DFT results

AuTe2I in Pmma by DFT (PBE) -> unit cell volume 259.6 Å³, number of formula units Z 2
Sb2Te in P-3m1 by rev-vdW-DF2 -> unit cell volume 92.22 Å³, number of atoms in the cell 3
TlO3Cl in R3m by SevenNet-l3i5 (machine-learned potential) (remark: doubtful: it relaxed to a cell whose proportions differ from the given one's by over 8%) -> unit cell volume (hexagonal axes) 283.4 Å³, number of formula units Z 3, volume per atom 18.89 Å³
Ba4SiGeS4Se4 in Pm by BEEF-vdW -> unit cell volume 425.0 Å³, number of formula units Z 1, volume per atom 30.35 Å³
In2AlGaS6 in R3 by DFT (PBE) -> unit cell volume (hexagonal axes) 610.5 Å³, number of formula units Z 3, volume per atom 20.35 Å³
ScPt6Cd in P4/mmm by SCAN+rVV10 -> unit cell volume 122.7 Å³, number of formula units Z 1
Ge3Si7 in Cm by GFN1-xTB (tight binding) -> unit cell volume 453.1 Å³, number of formula units Z 2
NbIr in P4/mmm by DFT (PBE) -> unit cell volume 32.18 Å³, number of atoms in the cell 2
Ge5Si7 in P3m1 by PET-OMAD-S (machine-learned potential) -> unit cell volume 252.2 Å³, number of atoms in the cell 12, volume per atom 21.02 Å³
ScTi7N8 in Fm-3m by r2SCAN meta-GGA -> unit cell volume (64 atoms) 619.5 Å³
K2Hg3Ge2Se8 in C2 by PET-OMat-S (machine-learned potential) -> unit cell volume 954.1 Å³, number of formula units Z 2
Cs2BaSn2Te4 in C2/m by DFT (PBEsol) -> unit cell volume (18 atoms) 733.3 Å³
HgZnSn2Bi4 in I-4 by DFT (PBEsol) -> unit cell volume (16 atoms) 574.5 Å³
La3Cu in Imm2 by r2SCAN meta-GGA -> unit cell volume (8 atoms) 242.1 Å³
Co2Pt4Ni3 in C2/m by DFT (PBEsol) -> unit cell volume (Z = 2) 229.2 Å³
BaCaOS in Cmcm by MACE-MPA-0 (machine-learned potential) -> unit cell volume (16 atoms) 381.0 Å³